Calculated properties

elpasolite TbNaCs<sub>2</sub>Cl<sub>6</sub>, p-type carriers by r2SCAN + spin-orbit coupling => Seebeck coefficient α for a doping density of 1e+18/cm³ at 300 K 737 μV/K, Seebeck coefficient α for a doping density of 1e+19/cm³ at 300 K 539 μV/K, Seebeck coefficient α for a doping density of 1e+20/cm³ at 300 K 342 μV/K, Seebeck coefficient α for a doping density of 1e+21/cm³ at 300 K 150 μV/K
β-gallium selenide (P6<sub>3</sub>/mmc, #194), p-type carriers by r2SCAN + spin-orbit coupling => Seebeck coefficient α for a doping density of 1e+18/cm³ at 300 K 434 μV/K, Seebeck coefficient α for a doping density of 1e+19/cm³ at 300 K 242 μV/K, Seebeck coefficient α for a doping density of 1e+20/cm³ at 300 K 86 μV/K
olivine-type Mg2SiS4 (Pnma), holes by HSE06 + spin-orbit coupling => Seebeck coefficient α for a doping density of 1e+18/cm³ at 300 K 496 μV/K, Seebeck coefficient α for a doping density of 1e+19/cm³ at 300 K 300 μV/K, Seebeck coefficient α for a doping density of 1e+20/cm³ at 300 K 127 μV/K, Seebeck coefficient α for a doping density of 1e+21/cm³ at 300 K 53 μV/K
Bi<sub>2</sub>S<sub>3</sub> (bismuth sulfide) (R-3m, #166), conduction electrons by r2SCAN + spin-orbit coupling (remark: The undoped crystal's own electrons and holes change the coefficient by 10 μV/K or more up to 10¹⁸ per cm³ at 600 K and up to 10¹⁹ at 900 K, and the second set's often at heavier doping and lower temperature too. Those values hang on the gap, and on giving electrons and holes the same relaxation time. r2SCAN usually makes a gap too narrow. HSE06 gives these bands a gap of 0.61 eV) => Seebeck coefficient α for a doping density of 1e+18/cm³ at 300 K -332 μV/K, Seebeck coefficient α for a doping density of 1e+19/cm³ at 300 K -156 μV/K, Seebeck coefficient α for a doping density of 1e+20/cm³ at 300 K -57 μV/K
ScPSe<sub>2</sub>S<sub>2</sub> (P-1, #2), conduction electrons by r2SCAN + spin-orbit coupling => Seebeck coefficient α for a doping density of 1e+18/cm³ at 300 K -552 μV/K, Seebeck coefficient α for a doping density of 1e+19/cm³ at 300 K -355 μV/K, Seebeck coefficient α for a doping density of 1e+20/cm³ at 300 K -166 μV/K, Seebeck coefficient α for a doping density of 1e+21/cm³ at 300 K -35 μV/K
Ga2TiO5 (P21), holes by HSE06 + spin-orbit coupling => Seebeck coefficient α for a doping density of 1e+18/cm³ at 300 K 591 μV/K, Seebeck coefficient α for a doping density of 1e+19/cm³ at 300 K 393 μV/K, Seebeck coefficient α for a doping density of 1e+20/cm³ at 300 K 204 μV/K, Seebeck coefficient α for a doping density of 1e+21/cm³ at 300 K 80 μV/K
IrSF (P3m1), holes by r2SCAN + spin-orbit coupling (remark: The undoped crystal's own electrons and holes change the coefficient by 10 μV/K or more up to 10¹⁸ per cm³ at 900 K, and the second set's often at heavier doping and lower temperature too. Those values hang on the gap, and on giving electrons and holes the same relaxation time. r2SCAN usually makes a gap too narrow. HSE06 gives these bands a gap of 1.90 eV) => Seebeck coefficient α for a doping density of 1e+18/cm³ at 300 K 540 μV/K, Seebeck coefficient α for a doping density of 1e+19/cm³ at 300 K 343 μV/K, Seebeck coefficient α for a doping density of 1e+20/cm³ at 300 K 154 μV/K, Seebeck coefficient α for a doping density of 1e+21/cm³ at 300 K 49 μV/K
Ga<sub>4</sub>HgSb<sub>4</sub>Te (R3m, #160), conduction electrons by r2SCAN + spin-orbit coupling (remark: The undoped crystal's own electrons and holes change the coefficient by 10 μV/K or more up to 10¹⁸ per cm³ at 600 K and up to 10¹⁹ at 900 K, and the second set's often at heavier doping and lower temperature too. Those values hang on the gap, and on giving electrons and holes the same relaxation time. r2SCAN can close a real gap. HSE06 gives these bands a gap of 0.34 eV) => Seebeck coefficient α for a doping density of 1e+19/cm³ at 300 K -94 μV/K, Seebeck coefficient α for a doping density of 1e+20/cm³ at 300 K -71 μV/K
PbSb2O6-type calcium metaantimonate, conduction electrons by r2SCAN + spin-orbit coupling => Seebeck coefficient α for a doping density of 1e+18/cm³ at 300 K -382 μV/K, Seebeck coefficient α for a doping density of 1e+19/cm³ at 300 K -194 μV/K, Seebeck coefficient α for a doping density of 1e+20/cm³ at 300 K -59 μV/K
GeSiS<sub>3</sub> (P2<sub>1</sub>/c, #14), conduction electrons by r2SCAN + spin-orbit coupling => Seebeck coefficient α for a doping density of 1e+18/cm³ at 300 K -430 μV/K, Seebeck coefficient α for a doping density of 1e+19/cm³ at 300 K -238 μV/K, Seebeck coefficient α for a doping density of 1e+20/cm³ at 300 K -85 μV/K
MgNb4O10 (P1), holes by r2SCAN + spin-orbit coupling (remark: The undoped crystal's own electrons and holes change the coefficient by 10 μV/K or more up to 10¹⁹ per cm³ at 600 K and up to 10²⁰ at 900 K, and the second set's often at heavier doping and lower temperature too. Those values, of which some even have their sign reversed, hang on the gap, and on giving electrons and holes the same relaxation time. r2SCAN usually makes a gap too narrow. HSE06 gives these bands a gap of 1.26 eV) => Seebeck coefficient α for a doping density of 1e+18/cm³ at 300 K 692 μV/K, Seebeck coefficient α for a doping density of 1e+19/cm³ at 300 K 494 μV/K, Seebeck coefficient α for a doping density of 1e+20/cm³ at 300 K 299 μV/K, Seebeck coefficient α for a doping density of 1e+21/cm³ at 300 K 120 μV/K
Al<sub>2</sub>ZnTeSe<sub>3</sub> (P1, #1), conduction electrons by HSE06 + spin-orbit coupling => Seebeck coefficient α for a doping density of 1e+18/cm³ at 300 K -318 μV/K, Seebeck coefficient α for a doping density of 1e+19/cm³ at 300 K -142 μV/K, Seebeck coefficient α for a doping density of 1e+20/cm³ at 300 K -59 μV/K
NaBN2H6 (P21/c), holes by HSE06 + spin-orbit coupling (remark: The holes are so heavy that they may hop rather than move in bands, which the calculation assumes) => Seebeck coefficient α for a doping density of 1e+18/cm³ at 300 K 774 μV/K, Seebeck coefficient α for a doping density of 1e+19/cm³ at 300 K 576 μV/K, Seebeck coefficient α for a doping density of 1e+20/cm³ at 300 K 377 μV/K, Seebeck coefficient α for a doping density of 1e+21/cm³ at 300 K 178 μV/K
SrSi<sub>2</sub> (strontium disilicide) (P4<sub>3</sub>32, #212), p-type carriers by HSE06 + spin-orbit coupling => Seebeck coefficient α for a doping density of 1e+18/cm³ at 300 K 116 μV/K, Seebeck coefficient α for a doping density of 1e+19/cm³ at 300 K 141 μV/K, Seebeck coefficient α for a doping density of 1e+20/cm³ at 300 K 82 μV/K, Seebeck coefficient α for a doping density of 1e+21/cm³ at 300 K 29 μV/K
MgNb2O4 (Pbcm), electrons by HSE06 + spin-orbit coupling => Seebeck coefficient α for a doping density of 1e+18/cm³ at 300 K -620 μV/K, Seebeck coefficient α for a doping density of 1e+19/cm³ at 300 K -423 μV/K, Seebeck coefficient α for a doping density of 1e+20/cm³ at 300 K -238 μV/K, Seebeck coefficient α for a doping density of 1e+21/cm³ at 300 K -86 μV/K
K<sub>2</sub>P<sub>2</sub>S<sub>6</sub> (Immm, #71), conduction electrons by r2SCAN + spin-orbit coupling => Seebeck coefficient α for a doping density of 1e+18/cm³ at 300 K -566 μV/K, Seebeck coefficient α for a doping density of 1e+19/cm³ at 300 K -369 μV/K, Seebeck coefficient α for a doping density of 1e+20/cm³ at 300 K -185 μV/K, Seebeck coefficient α for a doping density of 1e+21/cm³ at 300 K -46 μV/K